crystal  space group  case  theory  remark  result
monoclinic HfO2  -  Ta_Hf–Sc_Hf complex  HSE06  -  binding energy (positive if they attract) (Fermi level at mid-gap) 0.28 eV; binding energy (positive if they attract) (Fermi level at the conduction band's bottom) -0.16 eV; binding energy (positive if they attract) (between neutral defects) 4.28 eV
ZnO  -  H_i–N_O complex  PBE0  N_O–H_i(+4) may not be converged; the host may rearrange around N_O(+3)  binding energy (positive if they attract) (N_O(+3) + H_i(+1) → N_O–H_i(+4)) -1.03 eV
4H-SiC  P6_3mc, #186  vanadium on the Si site neighboring B on the C site  HSE06  -  binding energy (positive if they attract) (Fermi level at the valence band's top) 0.30 eV; binding energy (positive if they attract) (Fermi level at mid-gap) 0.50 eV; binding energy (positive if they attract) (Fermi level at the conduction band's bottom) -0.91 eV; binding energy (positive if they attract) (between neutral defects) 1.47 eV
zinc-blende GaSb  F-43m  Be on Ga's site next to Ga on Sb's site  HSE06  Ga_Sb(0) may not be converged  binding energy (positive if they attract) (Fermi level at the valence band's top) 0.14 eV; binding energy (positive if they attract) (between neutral defects) 0.14 eV